Simulation summary

BiBr₆In in R3̄, no. 148 was studied in r2SCAN+rVV10, where its density equals 5.37 g/cm³, its energy above competing phases equals 53 meV/atom and its cohesive energy equals 2.62 eV/atom. HgN₃O₆Tl in R3, no. 146 was studied in DFT-r2SCAN, where its density equals 5.56 g/cm³, its energy above competing phases equals 116 meV/atom and its cohesive energy equals 3.40 eV/atom. Within DFT-r2SCAN, LiP₂Rh₂ in P4̄m2, no. 115 is found to have a density of 5.11 g/cm³, an energy above competing phases of 110 meV/atom, a cohesive energy of 4.58 eV/atom and a states at Fermi level of 0.28 per eV per atom. Bi₂Ca₆Ge in P6̄2m, no. 189 was studied in r2SCAN+rVV10, where its density equals 4.37 g/cm³, its energy above competing phases equals 60 meV/atom, its cohesive energy equals 3.30 eV/atom and its states at Fermi level equals 0.54 per eV per atom. La₃Th in P4/mmm, no. 123 was studied in DFT-r2SCAN, where its density equals 7.57 g/cm³, its cohesive energy equals 4.42 eV/atom and its states at Fermi level equals 1.417 per eV per atom. Within DFT-r2SCAN, ZrTa2CoB6 in Amm2 is found to have a density of 9.86 g/cm³, a cohesive energy of 7.05 eV/atom and a states at Fermi level of 0.24 per eV per atom. Within r2SCAN+rVV10, Sn2SbSe2I3 in Cmc21 is found to have a density of 5.42 g/cm³, an energy above competing phases of 65 meV/atom and a cohesive energy of 2.82 eV/atom. B₂C₂Mg in P3̄m1, no. 164 was studied in DFT-r2SCAN, where its density equals 3.15 g/cm³, its energy above competing phases equals 209 meV/atom and its cohesive energy equals 5.88 eV/atom. Within r2SCAN+rVV10, NbVO3F3 in C2 is found to have a density of 2.96 g/cm³ and a cohesive energy of 5.79 eV/atom. HfGa2-type Al₂Ti was studied in DFT-r2SCAN, where its density equals 3.59 g/cm³, its energy above competing phases equals -20 meV/atom, its cohesive energy equals 4.43 eV/atom and its states at Fermi level equals 0.33 per eV per atom. Experiment gives Al2Ti (I41/amd) a density of 3.512 g/cm³ (X-ray density). MgAu6Sb in P4/mmm was studied in DFT-r2SCAN, where its density equals 15.02 g/cm³, its energy above competing phases equals 58 meV/atom, its cohesive energy equals 3.26 eV/atom and its states at Fermi level equals 0.26 per eV per atom. Within DFT-r2SCAN, AsSbZr in P4/nmm, no. 129 is found to have a density of 7.11 g/cm³, a cohesive energy of 4.33 eV/atom and a states at Fermi level of 0.322 per eV per atom.